Within rev-vdW-DF2, ordered Hg0.6Cd0.4S in R3m is found to have a volume of the unit cell (hexagonal axes) of 719.8 Å³ and a number of atoms in the cell of 30.
Within r2SCAN, Bi4Pd6O19 in I23 is found to have a volume of the unit cell (Z = 2) of 700.1 Å³.
Within r2SCAN, Co2Ir in P-3m1 is found to have a volume of the unit cell (6 atoms) of 73.32 Å³.
Within r²SCAN+U, NaCrCl3 in Cc is found to have a volume of the unit cell (20 atoms) of 457.0 Å³ and a volume per atom of 22.85 Å³.